First-principles data

## hexagonal molybdenum nitride Mo$_{3}$N (space group P6$_{3}$22, no. 182)
r2SCAN meta-GGA results
volume of the unit cell: 105.0 Å³
number of formula units Z: 2

## triclinic copper indium telluride Cu$_{5}$InTe$_{4}$ (space group P1, no. 1)
r²SCAN+rVV10 results
unit-cell volume (Z = 2): 466.4 Å³

## Sn2HfSiO6 (space group R3)
r²SCAN+rVV10 results
unit cell volume (hexagonal axes, 30 atoms): 454.4 Å³

## chalcopyrite CdSiAs$_{2}$
SevenNet-0 (machine-learned potential) results
conventional cell volume: 400.4 Å³
number of atoms in the cell: 16